compound & symmetry & method & result \\
\hline
Au₂Li & Fd-3m, #227 & DFT (LDA) & conventional cell volume 447.2 Å³; number of atoms in the cell 24 \\
BeMg₃S₄ & I-42m, #121 & DFT-HSE06 & unit cell volume 325.8 Å³; number of atoms in the cell 16 \\